First-principles data

SrAg$_{2}$Se$_{2}$ (I4/mmm, No. 139) by PET-OMAD-S+D3(BJ) (machine-learned potential) -> lowest q = 0 optical phonon frequency ν$_{opt}$ (minus sign if imaginary) 58.93 1/cm
CsPbO$_{6}$I (P312, No. 149), with the lattice vectors of CsGeO$_{6}$I by r²SCAN -> lowest q = 0 optical phonon frequency ν$_{opt}$ (minus sign if imaginary) 29.58 1/cm
Zr2RhGe (P21/m) by r²SCAN -> lowest q = 0 optical phonon frequency ν$_{opt}$ (minus sign if imaginary) 87.37 1/cm
BaCd$_{2}$AgZn (I4mm, No. 107) by r²SCAN -> lowest q = 0 optical phonon frequency ν$_{opt}$ (minus sign if imaginary) 63.71 1/cm
rock-salt PbSe (Fm-3m), +1.2% biaxial strain in the (110) plane by PET-OMAD-S (machine-learned potential) -> lowest q = 0 optical phonon frequency ν$_{opt}$ (minus sign if imaginary) 31.51 1/cm
In$_{2}$AlN$_{3}$ (P3m1, No. 156) by r²SCAN -> lowest q = 0 optical phonon frequency ν$_{opt}$ (minus sign if imaginary) 71.95 1/cm, average κ$_{L}$ at 300 K 55.19 W/(m K), phonon thermal conductivity perpendicular to the c-axis at 300 K 61.18 W/(m K), c-axis κ$_{lat}$ at 300 K 43.20 W/(m K), κ$_{l}$,avg (300 K, no isotope scattering) 55.61 W/(m K)
TaRuCo (P6$_{3}$/mmc, No. 194) by GGA-PBEsol -> lowest q = 0 optical phonon frequency ν$_{opt}$ (minus sign if imaginary) 90.03 1/cm
AgAl$_{5}$ (C2/m, No. 12) by GGA-PBEsol -> lowest q = 0 optical phonon frequency ν$_{opt}$ (minus sign if imaginary) 94.04 1/cm, EPC constant λ 0.492, electron mean free path λ (300 K) 11.74 nm
K2LiAlH6 (Fm-3m), at 4.5 GPa by r²SCAN+D3(BJ)-ATM -> lowest q = 0 optical phonon frequency ν$_{opt}$ (minus sign if imaginary) 184.2 1/cm, orientationally averaged electronic relative permittivity ε$_{r}$,∞ 3.389, orientationally averaged refractive index in the long-wavelength limit 1.841, double refraction (n$_{e}$ − n$_{o}$) 0.000
ScAl$_{4}$P$_{3}$Se$_{3}$ (Pmm2, No. 25) by MACE-MPA-0 (machine-learned potential) -> lowest q = 0 optical phonon frequency ν$_{opt}$ (minus sign if imaginary) 38.64 1/cm
Ti$_{3}$Te$_{2}$Se (R32, No. 155) by optB88-vdW -> lowest q = 0 optical phonon frequency ν$_{opt}$ (minus sign if imaginary) 119.6 1/cm
TaCu$_{3}$ (P-6m2, No. 187) by PET-OMat-S (machine-learned potential) -> lowest q = 0 optical phonon frequency ν$_{opt}$ (minus sign if imaginary) 68.07 1/cm
KTlS (P3m1) by DFT-LDA -> lowest q = 0 optical phonon frequency ν$_{opt}$ (minus sign if imaginary) 94.25 1/cm, orientationally averaged electronic relative permittivity ε$_{r}$,∞ 5.976, orientationally averaged refractive index in the long-wavelength limit 2.445, double refraction (n$_{e}$ − n$_{o}$) -0.260
K$_{4}$H$_{2}$ClBr (P2/m, No. 10), -1.5% (001) biaxial strain by GGA-PBEsol -> lowest q = 0 optical phonon frequency ν$_{opt}$ (minus sign if imaginary) 56.46 1/cm
TiNbVBi (I4/mmm, No. 139), -0.5% (100) biaxial strain by r²SCAN -> lowest q = 0 optical phonon frequency ν$_{opt}$ (minus sign if imaginary) 74.61 1/cm
Ga4Te3Se (P3m1), +0.75% shear strain between [0001] and [11-20] by rVV10 -> lowest q = 0 optical phonon frequency ν$_{opt}$ (minus sign if imaginary) 16.74 1/cm
CaReF$_{6}$ (R-3, No. 148), +2% (11-20) biaxial strain, out-of-plane dimension fixed by GGA-PBEsol -> lowest q = 0 optical phonon frequency ν$_{opt}$ (minus sign if imaginary) 35.42 1/cm
cubic Cs2NaAlF6 (Fm-3m) by HSE -> lowest q = 0 optical phonon frequency ν$_{opt}$ (minus sign if imaginary) 81.62 1/cm
CoAuAgSn2 (P3m1) by GGA-PBEsol -> lowest q = 0 optical phonon frequency ν$_{opt}$ (minus sign if imaginary) 72.50 1/cm
ordered In$_{0.8}$Ga$_{0.2}$As$_{0.2}$Sb$_{0.8}$ (Imm2, No. 44) by PET-OMat-S (machine-learned potential) -> lowest q = 0 optical phonon frequency ν$_{opt}$ (minus sign if imaginary) 32.59 1/cm
Ge2S3Te (P3m1) by r²SCAN+rVV10 -> lowest q = 0 optical phonon frequency ν$_{opt}$ (minus sign if imaginary) 22.25 1/cm
ordered Mg$_{0.2}$Cd$_{0.8}$S$_{0.6}$Te$_{0.4}$ (R3m, No. 160) by GGA-PBEsol -> lowest q = 0 optical phonon frequency ν$_{opt}$ (minus sign if imaginary) 20.58 1/cm
TaRh2 (Cmmm) by PET-OMat-S (machine-learned potential) -> lowest q = 0 optical phonon frequency ν$_{opt}$ (minus sign if imaginary) 84.18 1/cm
ordered GaSe$_{0.5}$S$_{0.5}$ (R3m, No. 160) by r²SCAN+D3(BJ) -> lowest q = 0 optical phonon frequency ν$_{opt}$ (minus sign if imaginary) 75.64 1/cm